r2SCAN predicts that WSnO4 (P21/c, monoclinic) has a volume of the conventional unit cell (Z = 4) of 350.9 Å³.

r2SCAN predicts that 5H-AlCaSi has a volume of the conventional unit cell (Z = 5) of 333.2 Å³.

vdW-DF3-opt1 predicts that SnAu8Si (P-42m, tetragonal) has a volume of the conventional unit cell of 194.7 Å³ and a number of formula units Z of 1.

optB88-vdW gives orthorhombic CaCl2 (Pnnm) a volume of the conventional unit cell (6 atoms) of 165.1 Å³.

PBE0 gives CsKSe (P4/nmm) a volume of the conventional unit cell of 241.5 Å³, a number of formula units Z of 2 and a volume per atom of 40.25 Å³.

PBEsol gives Ir4BeSi2 (Pnma) a volume of the conventional unit cell (Z = 4) of 351.1 Å³ and a volume per atom of 12.54 Å³.

PBEsol+D3 predicts that GaInPSb (Pmm2, orthorhombic) has a volume of the conventional unit cell of 107.5 Å³ and a number of formula units Z of 1.

PBEsol predicts that Sn5Ge7 (Cm, monoclinic) has a volume of the conventional unit cell of 660.5 Å³, a number of formula units Z of 2 and a volume per atom of 27.52 Å³.

PET-OMAD-S (machine-learned potential) predicts that TaW2MoP4 (P3m1) has a volume of the conventional unit cell of 115.8 Å³, a number of atoms in the cell of 8 and a volume per atom of 14.48 Å³.

vdW-DF-cx gives Ir2PtCoSi4 (Pm, monoclinic) a volume of the conventional unit cell (8 atoms) of 111.4 Å³.

HSE06 predicts that AlLa3S6 (Cmc21, orthorhombic) has a volume of the conventional unit cell of 1042 Å³ and a number of formula units Z of 4.

SCAN gives Cu4PtSr (P-6m2, hexagonal) a volume of the conventional unit cell (6 atoms) of 95.63 Å³.

r2SCAN gives AlZnCa (Imm2, orthorhombic) a volume of the conventional unit cell (12 atoms) of 259.0 Å³.

r2SCAN predicts that La6Sb2BiAs3 (C2) has a volume of the conventional unit cell of 786.7 Å³ and a number of formula units Z of 2.

r2SCAN predicts that Mn2CoP2 (P42/nmc) has a volume of the conventional unit cell (Z = 2) of 134.7 Å³.

r2SCAN gives Rb5Rh2O6 (C2/c) a volume of the conventional unit cell of 1115 Å³, a number of formula units Z of 4 and a volume per atom of 21.44 Å³.

HSE06 gives Rb2GeCl5Br (I4mm, tetragonal) a volume of the conventional unit cell of 539.0 Å³ and a number of atoms in the cell of 18.

r2SCAN+D3(BJ) gives LaSbO4 (Pbcn, orthorhombic) a volume of the conventional unit cell (24 atoms) of 359.2 Å³ and a volume per atom of 14.97 Å³.

PET-OMat-S (machine-learned potential) predicts that B2AsSb (R3m, rhombohedral) has a volume of the conventional unit cell (hexagonal axes, Z = 3) of 194.6 Å³.

r2SCAN gives BiSrLi (P4/nmm, tetragonal) a volume of the conventional unit cell (Z = 2) of 176.5 Å³.

r2SCAN gives Y3Rh3In2Sn (Amm2) a volume of the conventional unit cell (18 atoms) of 379.6 Å³.

r2SCAN+rVV10 gives La6Ge2AsTe3 (C2/m, monoclinic) a volume of the conventional unit cell of 772.1 Å³, a number of atoms in the cell of 24 and a volume per atom of 32.17 Å³.

r2SCAN gives AlW2C (Cm, monoclinic) a volume of the conventional unit cell of 104.3 Å³ and a number of formula units Z of 2.

PBEsol gives InCoMn2N (P4/mmm, tetragonal) a volume of the conventional unit cell (5 atoms) of 56.08 Å³.

SevenNet-l3i5 (machine-learned potential) gives FeRuTaSc (P4mm, tetragonal) a volume of the conventional unit cell (4 atoms) of 62.00 Å³.

r2SCAN+rVV10 gives Rb2TiSe3 (P-1) a volume of the conventional unit cell of 409.9 Å³ and a number of formula units Z of 2.

r2SCAN+rVV10 predicts that URb2O2I4 (C2/m, monoclinic) has a volume of the conventional unit cell (18 atoms) of 662.6 Å³ and a volume per atom of 36.81 Å³.

HSE06 gives Zn3CdSeS2Te (Cm, monoclinic) a volume of the conventional unit cell of 388.0 Å³ and a number of formula units Z of 2.

PBE gives Be4MgBN2 (R-3m, rhombohedral) a volume of the conventional unit cell (hexagonal axes, 24 atoms) of 187.4 Å³.

SCAN gives orthorhombic perovskite AlScO3 a volume of the conventional unit cell of 184.4 Å³, a number of atoms in the cell of 20 and a volume per atom of 9.220 Å³.

PBEsol predicts that BaSeI (Immm, orthorhombic) has a volume of the conventional unit cell (12 atoms) of 470.8 Å³ and a volume per atom of 39.24 Å³.

r2SCAN gives hP16-WB3 a volume of the conventional unit cell of 146.4 Å³ and a number of atoms in the cell of 16.